Computed values

TaFeRuZn (F-43m) by r2SCAN meta-GGA → average volume per atom 14 Å3/atom
YPd3B (P4mm) by r2SCAN meta-GGA → Y 4d electron count per atom (filled states) 1.8, occupied Y 4d band center relative to the Fermi level -3.29 eV, Pd 4d electron count per atom (filled states) 9.2, occupied Pd 4d band center relative to the Fermi level -3.87 eV, B 2p electron count per atom (filled states) 2.5, occupied B 2p band center relative to the Fermi level -4.12 eV
ordered Mg₀.₅Zn₀.₅Sc₂O₄ (R3m) by PBEsol+U → computed smallest valence-to-conduction band gap at the same k-point 3.960 eV
GaCrSbO6 (P42nm) by r2SCAN+U → Curie–Weiss temperature 9.7 K